DFT results

compound; symmetry; case; functional; result
D022 VPt3; I4/mmm; +0.75% uniaxial strain along [110]; MEAM (force field); lowest optical phonon at the zone centre (negative if imaginary) 124.2 cm⁻¹
Ti2Cu3; C2/m; lattice parameters set to Ti2Pd3 values; EAM (force field); lowest optical phonon at the zone centre (negative if imaginary) 102.5 cm⁻¹
AgCd2GaS4; I-42m; -; PET-MAD-S 1.6+D3(BJ) (machine-learned potential); lowest optical phonon at the zone centre (negative if imaginary) 40.64 cm⁻¹
K2AlO2F; P-3m1; lattice parameters set to K2RhO2F values; r2SCAN; lowest optical phonon at the zone centre (negative if imaginary) 87.10 cm⁻¹
Ti2B; R-3m; -; r2SCAN; lowest optical phonon at the zone centre (negative if imaginary) 257.1 cm⁻¹
MgYAu2Hg2; P-3m1; lattice parameters set to MgYAu2Zn2 values; r2SCAN; lowest optical phonon at the zone centre (negative if imaginary) 45.60 cm⁻¹
Sr2SiN2F2; P-3m1; -; r2SCAN; "lowest optical phonon at the zone centre (negative if imaginary) 70.49 cm⁻¹; mean electronic relative permittivity 3.095; long-wavelength refractive index (mean over directions) 1.759"
Al2S2Se; Cc; on the lattice of Ga2S2Se; PBEsol; "lowest optical phonon at the zone centre (negative if imaginary) 67.83 cm⁻¹; mean electronic relative permittivity 5.430; long-wavelength refractive index (mean over directions) 2.330"
Hf4Te3Se; C2; -; r2SCAN; lowest optical phonon at the zone centre (negative if imaginary) 74.43 cm⁻¹
SrRhO6I; P312; -; r2SCAN; lowest optical phonon at the zone centre (negative if imaginary) 128.7 cm⁻¹
Cd2Ge2AsP3; C2; +1% uniaxial strain along [100]; HSE06; lowest optical phonon at the zone centre (negative if imaginary) 62.04 cm⁻¹
ScIn2N3; P-3m1; -0.5% biaxial strain in the (0001) plane; r2SCAN; "lowest optical phonon at the zone centre (negative if imaginary) 110.9 cm⁻¹; mean lattice thermal conductivity at 300 K 13.06 W/(m K); lattice thermal conductivity across the c axis at 300 K 13.69 W/(m K); lattice thermal conductivity along the c axis at 300 K 11.80 W/(m K); mean lattice thermal conductivity at 300 K with a single isotope of each element 13.07 W/(m K)"
MgZrZn; P4/nmm; biaxially strained by +1.2% in the (001) plane; HSE12s; lowest optical phonon at the zone centre (negative if imaginary) 85.28 cm⁻¹
Rb2ZnSnTe4; I-42m; lattice parameters set to Rb2ZnGeTe4 values; PBEsol; lowest optical phonon at the zone centre (negative if imaginary) 41.19 cm⁻¹
Ge3S2SeTe3; R3; -; r²SCAN+rVV10; lowest optical phonon at the zone centre (negative if imaginary) -67.87 cm⁻¹
W3MoS3Se5; P3m1; at a pressure of 4.5 GPa; r²SCAN+D3(BJ); lowest optical phonon at the zone centre (negative if imaginary) 24.38 cm⁻¹